Simulation summary

According to HSE06, Rb2MgCdSb2 in P-6m2, #187 has a computed band gap of 0.90 eV.
At the PBE level, SrIr2O6 in P21/m, #11 shows a formation energy of -1.24 eV per atom.
At the HSE06 level, LaAl(BO3)2 in R-3, #148 shows a computed band gap of 7.09 eV.
According to HSE06, RbZn2AsTe in P4/mmm, #123 has a formation energy of -0.62 eV per atom.
At the PBE+D3(BJ) level, an atomically thin sheet of VSSe (parallel bilayer, Se-on-S stacking) (remark: doubtful) shows a binding energy of the two layers of 0.441 J/m².
At the r²SCAN+rVV10 level, CuScS2 (01-11) in P3m1, #156 (remark: may be polar) shows a surface energy of 0.75 J/m².
At the PET-OMat-S+D3(BJ) (machine-learned potential) level, a neutral S monovacancy (site 10 of 12) in Ca4Hf3ZrS12 in Pm, #6 (40-site supercell, all Δμ = 0 relative to the elemental phases) shows a formation energy of 3.71 eV.
According to r2SCAN, cesium tellurate in C2/m, #12 has a static dielectric constant of 6.9.
At the PBEsol level, an atomically thin sheet of GaInSe3 shows a computed band gap of 0.00 eV.
At the PBEsol level, wurtzite SiGe in P63mc, #186 shows an elastic constant C33 of 191.6 GPa, an elastic constant C44 of 45.37 GPa, a Poisson's ratio (Hill average) of 0.215, a Vickers hardness (empirical estimate) of 8.663 GPa, a longitudinal speed of sound in a polycrystal of 6.331 km/s and a transverse speed of sound in a polycrystal of 3.815 km/s.
According to r²SCAN+rVV10, Li2PrBr3 in R3m, #160 has a volume of 22.7 Å³ per atom.
According to a learned potential, on a structure that the potential relaxed and DFT didn't, KPtZn in P4/nmm, #129 has a volume by a learned potential, on a structure that it relaxed and DFT didn't of 24.11 Å³ per atom, a formation energy by a learned potential, on a structure that it relaxed and DFT didn't of -0.130 eV per atom and an energy above rivals by a learned potential, on a structure that it relaxed and DFT didn't of 293 meV per atom.
According to r²SCAN+rVV10, La3Ir2HgC2 in Pmmm, #47 has a spin polarisation of the current, negative for the minority spin of 0.0 %, a root-mean-square Fermi velocity of 6.42 10⁵ m/s, a lowest plasma frequency of any direction of 2.65 eV, a resistivity times mean free path of 17.3 10⁻¹⁶ Ω m², a resistivity times mean free path, along the best axis of 11.2 10⁻¹⁶ Ω m² and a resistivity times mean free path, along the worst axis of 45.1 10⁻¹⁶ Ω m².
At the r²SCAN+rVV10 level, Fe2VS4 in Cc, #9 shows a spin polarisation of a current along its best direction of 0.0 %, a largest altermagnetic splitting of 0.00 eV, a mean altermagnetic splitting of 0.000 eV and a lead of the best altermagnetic order over the best other of -0.8 meV per magnetic atom.
At the SevenNet-l3i5 (machine-learned potential) level, CdZnS2 in P-4m2, #115 (under biaxial strain of +0.5% in the (110) plane) shows a volume of 23.1 Å³ per atom.
According to r2SCAN, D03 LaMg3 has a density of 3.35 g/cm³, an energy above competing phases of -22 meV/atom and a states at Fermi level of 0.50 per eV per atom.
At the r2SCAN level, LaMnAsO6 in P312 shows a largest atomic moment of 2.48 μB, a magnetisation of 0.00 T and a lead of parallel spins over the best other order of -3 meV per magnetic atom.
According to r2SCAN, Na4IF3 in Pm-3m, #221 has an electron effective mass of 0.47 electron masses.
According to r2SCAN, K3TbF6 in R3, #146 has a formation energy of -3.57 eV per atom.
According to HSE06, LiScAs2O7 in C2, #5 has a computed least direct gap of 6.00 eV.
According to r2SCAN, Ca2Ir3Al in P63/mmc, #194 has a magnetic moment of 0.00 μB per atom.
According to PBEsol, CdPdF6 in R-3 has a lowest optical phonon at the zone centre (negative if imaginary) of 115.2 cm⁻¹.
At the r²SCAN+rVV10 level, ZnB2Se4 in I-4, #82 shows a volume of 18.4 Å³ per atom.
According to PBEsol, an atomically thin sheet of antimony triiodide (in-plane εxx = εyy = +0.8%) has an energy relative to the unstrained cell of 0.254 meV/atom and a mean in-plane stress, positive in tension of 0.128 N/m.
According to HSE06@PBE, an atomically thin sheet of thallium iodide in Cmcm, #63 (3 layers thick) has a surface electron affinity of 2.74 eV. Experimentally, TlI (Cmcm) has a surface electron affinity of 3 eV (p-type).
At the r2SCAN level, Os2TiSi in Fm-3m shows a shear modulus of 157 GPa and a Young's modulus of 400 GPa.
At the r²SCAN, with polar phonons by Feynman's polaron level, zinc hexafluorogermanate in R-3, #148 shows a mass of the electrons' large polaron of 1.128 mₑ.
According to LDA, Mg3S2 in R32, #155 has a volume of 20.7 Å³ per atom.
At the HSE06 level, Li2Sr2W3O12 in P1, #1 shows a magnetic moment of 0.00 μB per atom.
At the PBEsol level, Ti2Sn in P63/mmc, #194 shows a shear modulus (Hill average) of 64.65 GPa, a Young's modulus (Hill average) of 165.5 GPa, an elastic constant C11 of 225.3 GPa, an elastic constant C12 of 111.2 GPa, an elastic constant C13 of 46.73 GPa and an elastic constant C33 of 268.6 GPa.
According to HSE06+D3, IrPSe in Pbca, #61 has a magnetic moment of 0.00 μB per atom.
According to HSE06, Tl2Cu2ThTe4 in C2/m, #12 has a computed band gap of 1.04 eV.